Simulation summary

We ran r2SCAN+rVV10 on CsLaGe2Br8 in P-1 and found that its nearest-neighbour bond length d(Ge–Br) is 2.44 Å, its nearest-neighbour bond length d(La–Br) is 2.90 Å and its nearest-neighbour bond length d(Cs–Br) is 3.48 Å.

We ran r2SCAN on tungsten(VI) oxide in Im3̄, No. 204 and found that its nearest-neighbour bond length d(W–O) is 1.90 Å.

We ran r2SCAN+rVV10 on Ti₂Se₉ in P1̄, No. 2 and found that its nearest-neighbour Se–Se distance is 2.32 Å and its nearest-neighbour bond length d(Ti–Se) is 2.58 Å.

We ran r2SCAN on CaRhPd2In4 in R-3m and found that its nearest-neighbour bond length d(Pd–In) is 2.76 Å, its nearest-neighbour bond length d(Rh–In) is 2.77 Å and its nearest-neighbour bond length d(Ca–In) is 3.27 Å.

We ran r2SCAN on AgGaGeO₄ in I4̄, No. 82 and found that its nearest-neighbour bond length d(Ge–O) is 1.75 Å, its nearest-neighbour bond length d(Ga–O) is 1.84 Å and its nearest-neighbour bond length d(Ag–O) is 2.39 Å.

When CeTcAsN in P4/nmm is calculated with r2SCAN, the nearest-neighbour bond length d(Ce–N) is 2.28 Å and the nearest-neighbour bond length d(Tc–As) is 2.50 Å.

When Ac₂CoSnO₆ in C2/m, No. 12 is calculated with r2SCAN+U, the nearest-neighbour bond length d(Sn–O) is 2.06 Å, the nearest-neighbour bond length d(Co–O) is 2.10 Å and the nearest-neighbour bond length d(Ac–O) is 2.49 Å.

When CsNi(CO₃)₂ in C2/c, No. 15 is calculated with r2SCAN+U, the nearest-neighbour bond length d(C–O) is 1.27 Å, the nearest-neighbour bond length d(Ni–O) is 1.98 Å and the nearest-neighbour bond length d(Cs–O) is 2.95 Å.

When CaGa2Al4 in Cmmm is calculated with r2SCAN, the nearest-neighbour Ga–Ga distance is 2.50 Å, the nearest-neighbour bond length d(Ga–Al) is 2.61 Å and the nearest-neighbour bond length d(Ca–Ga) is 3.19 Å.

When Tl4Bi3MnS8 in R-3m is calculated with r2SCAN+rVV10, the nearest-neighbour bond length d(Mn–S) is 2.63 Å, the nearest-neighbour bond length d(Bi–S) is 2.81 Å and the nearest-neighbour bond length d(Tl–S) is 3.06 Å.

We ran r2SCAN on HfZr₂Ni₄Si₄ in Immm, No. 71 and found that its nearest-neighbour bond length d(Ni–Si) is 2.33 Å, its nearest-neighbour bond length d(Hf–Si) is 2.70 Å and its nearest-neighbour bond length d(Zr–Ni) is 2.79 Å.

We ran r2SCAN+rVV10 on Y₈Pt₃PTe₄ in R3̄m, No. 166 and found that its nearest-neighbour bond length d(Y–Pt) is 2.83 Å, its nearest-neighbour bond length d(Y–P) is 2.85 Å and its nearest-neighbour bond length d(Y–Te) is 3.14 Å.

We ran r2SCAN+rVV10 on Cs₂CeS₂Cl₂ in I4/mmm, No. 139 and found that its nearest-neighbour bond length d(Ce–S) is 2.65 Å, its nearest-neighbour bond length d(Ce–Cl) is 2.76 Å and its nearest-neighbour bond length d(Cs–Cl) is 3.47 Å.

When C₁₆H₁₁Cl₂NOS in P1̄, No. 2 is calculated with r2SCAN+rVV10, the nearest-neighbour bond length d(H–N) is 1.03 Å, the nearest-neighbour bond length d(C–H) is 1.08 Å, the nearest-neighbour bond length d(C–O) is 1.24 Å, the nearest-neighbour C–C distance is 1.34 Å, the nearest-neighbour bond length d(C–Cl) is 1.73 Å and the nearest-neighbour bond length d(C–S) is 1.75 Å.

When SmF3 in Pnma is calculated with r2SCAN, the nearest-neighbour bond length d(Sm–F) is 2.35 Å.

When CoRhAs in F-43m is calculated with r2SCAN, the nearest-neighbour bond length d(Co–As) is 2.41 Å and the nearest-neighbour bond length d(Rh–As) is 2.41 Å.